DFT results

Compound & Space group & Theory & Yttrium 4d occupation number per atom & Centroid of the occupied Y 4d PDOS (E$_F$ = 0) [eV] & Silver 4d occupation number per atom & Centroid of the occupied Ag 4d PDOS (E$_F$ = 0) [eV] & Aluminum 3p occupation number per atom & Centroid of the occupied Al 3p PDOS (E$_F$ = 0) [eV] \\
\hline
YAgAl & Pnma & r2SCAN & 2.0 & -2.05 & 9.7 & -5.43 & 2.6 & -2.09 \\